Formula, Symmetry, Theory, Remark, Result
MoF₄, Fmmm, r2SCAN+U+rVV10, -, magnetic moment 0.00 μB/formula unit
Na2CoMnO4, P-3m1, DFT (PBE), doubtful; another spin order may be lower, magnetic moment 2.88 μB per formula unit
TlLuF4, Pnma, hybrid DFT (HSE06), -, magnetic moment 0.00 μB/formula unit
TlBiF₄, P4/mmm, DFT (r2SCAN), -, magnetic moment 0.00 μB/formula unit
Ti₂V₃N₅, P6̄m2, DFT (PBEsol), -, net moment 0.28 μB/formula unit
LiFe₂RuO₆, R3, r2SCAN+rVV10, -, total spin moment 7.0 μB/formula unit
Cs3SiF7, P4/mbm, r2SCAN+rVV10, -, magnetic moment 0.00 μB per formula unit
CrSb₃S₈, R3̄m, r2SCAN+rVV10, -, net magnetic moment per formula unit 1.95 μB